Compound, Space group, Theory, Result
cubic Eu3HgO, Pm-3m, DFT (r2SCAN), unit cell volume 124.4 Å³; number of formula units Z 1; volume per atom 24.87 Å³
Sc3Hf2TiIr6, Cmmm, LDA+SOC, unit cell volume (24 atoms) 381.6 Å³; volume per atom 15.90 Å³
monoclinic ordered Sn0.5Ge1.5C, Cm, HSE12s, unit cell volume 194.3 Å³; number of atoms in the cell 12
Bi8Mo7Se14S12, P3, r2SCAN+rVV10, unit cell volume (Z = 1) 1016 Å³; volume per atom 24.78 Å³
In2Al5Sb7, I-4m2, DFT-PBEsol, unit cell volume 861.2 Å³; number of atoms in the cell 28
rhombohedral CsIS3, R3m, hybrid DFT (HSE06), "unit cell volume (hexagonal axes, Z = 3) 535.8 Å³; volume per atom 35.72 Å³"
SnO2, P6222, PET-OMat-S (machine-learned potential), unit cell volume 208.3 Å³; number of atoms in the cell 9
monoclinic MoOCl2, C2/m, r2SCAN+rVV10, unit cell volume (Z = 4) 303.0 Å³
orthorhombic Y2BiTe, Imma, DFT (r2SCAN), unit cell volume (32 atoms) 974.4 Å³
monoclinic InGaAl6P8, Cm, DFT (r2SCAN), unit cell volume 673.9 Å³; number of formula units Z 2
triclinic Ba2PbO3, P-1, hybrid DFT (HSE06), unit cell volume 273.5 Å³; number of atoms in the cell 12
La2Pd2Cd, P4/mbm, DFT-PBE, unit cell volume (Z = 2) 251.1 Å³
2H-WTe2, -, vdW-DF-cx, unit cell volume 150.6 Å³; number of atoms in the cell 6
CaGa2P2, P63/mmc, WC, unit cell volume (10 atoms) 208.9 Å³
Tl2BeF4, P3, vdW-DF-cx, unit cell volume 125.0 Å³; number of formula units Z 1
orthorhombic Ta2NbCo3Si3, Imm2, DFT (r2SCAN), unit cell volume (Z = 2) 262.6 Å³